First-principles data

Task: estimate the r²SCAN+rVV10 result for chalcopyrite copper indium telluride (110) covered by tetragonal copper gallium telluride (110) (remark: this method missed its lab check).
Answer: electron barrier from CuInTe2 into CuGaTe2 0.38 eV